In experiments on MnAl2O4 (Fd-3m), the ordered moment is 3.91 μB (cubic, for Mn, 4.2 K). AM05 gives MnAl2O4 spinel (Fd-3m) a spin moment of Mn of 3.83 μB.